Simulation summary

PET-MAD-S 1.6 (machine-learned potential) run on PdSrF6 in Fm-3m, cubic, +3% biaxial strain in the (001) plane finished: E_strained − E_unstrained = 13.39 meV/atom, mean biaxial stress (tension positive) = 3.265 GPa
PET-OMat-S (machine-learned potential) run on Ti2NbSi2 in P4/mbm, -1.5% uniaxial strain along [110] finished: E_strained − E_unstrained = 3.040 meV/atom, stress along the uniaxial loading direction (positive for tension) = -4.059 GPa
MACE-MPA-0 (machine-learned potential) run on CrB-type ZrSi, +2% biaxial strain in the (010) plane finished: E_strained − E_unstrained = 14.77 meV/atom, mean biaxial stress (tension positive) = 6.349 GPa
mBEEF run on ZnCdBeSe3 in Imm2, orthorhombic, -1.2% uniaxial strain along [010] finished: E_strained − E_unstrained = 1.036 meV/atom, stress along the uniaxial loading direction (positive for tension) = -1.212 GPa